Computed values

PET-OMAD-S+D3(BJ) (machine-learned potential) gives MgHgZn2TeSe3 (P1) a relative energy taking the Cm atomic ordering with 67% unlike-species pairs as zero of -6.337 meV atom⁻¹.